crystal & symmetry & system & theory & remark & result \\
\hline
amorphous HfO$_2$-Lu$_2$O$_3$ (33.3 mol% Lu$_2$O$_3$, balance HfO$_2$) & - & - & r²SCAN+rVV10 & a learned potential made the glass & minimum thermal conductivity at room temperature (Cahill-Pohl model) 0.82 W/(m K); high-T Cahill-Watson-Pohl minimum thermal conductivity 0.89 W/(m K); longitudinal sound velocity 4.38 km/s; transverse sound velocity 2.35 km/s \\
MnFrCl$_3$ & P6$_3$/mmc, #194 & - & DFT-HSE06 & - & maximum absolute site-projected moment within Mn spheres 4.48 μ_B \\
MgAs$_4$ & P4$_1$2$_1$2, #92 & hydrogen interstitial & DFT-HSE06 & - & (-1/+1) transition level above the valence band 1.16 eV; (-1/+1) transition level below the conduction band 0.31 eV \\
GeSi$_{64}$ & P-43m, #215 & - & DFT-r2SCAN & - & shear modulus of elasticity 50 GPa \\
RhSbS & P2$_1$3, #198 & - & HSE06 + spin-orbit coupling & - & relaxation-time-normalized electrical conductivity of the undoped crystal at 900 K 0.0035 ×10¹⁸ per Ω m s \\
YKSSe & R3m, #160 & - & DFT-HSE06 & - & wavenumber of the lowest-lying optical phonon at the Brillouin zone centre (negative if imaginary) 99.89 1/cm \\
Ga$_3$Y$_2$Si$_2$ & C2/m, #12 & - & DFT-r2SCAN & - & Re(ε) at 633 nm -2.1; dielectric loss factor ε″ at 633 nm wavelength 30 \\
IrYSr$_2$O$_6$ & P2$_1$/c, #14 & - & DFT-r2SCAN & - & Fermi-level DOS projected onto Sr 4d orbitals (per eV per Sr atom) 0.046; Fermi-level DOS projected onto Y 4d orbitals (per eV per Y atom) 0.098; Fermi-level DOS projected onto Ir 5d orbitals (per eV per Ir atom) 1.76; Fermi-level DOS projected onto O 2p orbitals (per eV per O atom) 0.19 \\
AlZnSbTe & R3m, #160 & iron dopant on a zinc site, under the most favorable growth conditions for the defect & r²SCAN+rVV10 with HSE06 band edges & - & E$_{form}$ at the VBM (q = +1) 0.93 eV; E$_{form}$ at the VBM (q = 0) 1.02 eV; E$_{form}$ at the VBM (q = -1) 2.18 eV; E$_{form}$ at the VBM (q = -2) 4.77 eV \\
BeZn$_3$Te$_4$ & P-43m, #215 & - & r²SCAN+rVV10 & - & second-order elastic constant C$_{11}$ 79.3 GPa; second-order elastic constant C$_{12}$ 41.5 GPa; second-order elastic constant C$_{44}$ 37.4 GPa \\
PdMg$_3$Sr & Pm-3m, #221 & - & DFT-r2SCAN & - & net magnetic moment μ 0.07 μB/atom \\
Ru3Pt5 & P4/mmm & - & DFT-r2SCAN & - & mean ε2 over 800–2500 nm (interband only, no Drude term) 90 \\
Cs2Pt(CN)4 & Imma & - & DFT-r2SCAN & - & number of electrons in occupied 5p states per Cs atom 6.0; band center ε_5p − E$_{VBM}$ of occupied Cs states -6.58 eV; number of electrons in occupied 5d states per Pt atom 8.6; band center ε_5d − E$_{VBM}$ of occupied Pt states -2.29 eV; number of electrons in occupied 2p states per C atom 2.6; band center ε_2p − E$_{VBM}$ of occupied C states -3.35 eV \\
MgOsF6 & R-3 & - & DFT-r2SCAN & - & average partial charge on magnesium by Bader partitioning 1.81 e; average partial charge on osmium by Bader partitioning 2.41 e; average partial charge on fluorine by Bader partitioning -0.70 e \\
NiBa$_2$Te$_4$O$_{10}$Cl$_2$ & P-1, #2 & - & r²SCAN+U & - & Ba-projected mean phonon frequency 96 1/cm; Ni-projected mean phonon frequency 207 1/cm; Te-projected mean phonon frequency 176 1/cm; Cl-projected mean phonon frequency 145 1/cm; O-projected mean phonon frequency 412 1/cm \\
α-bismuth orthotantalate & - & chromium dopant on a tantalum site & r²SCAN with HSE06 band edges & - & number of unpaired spins in charge state +1 0.00; number of unpaired spins in charge state 0 1; number of unpaired spins in charge state -1 2; number of unpaired spins in charge state -2 3 \\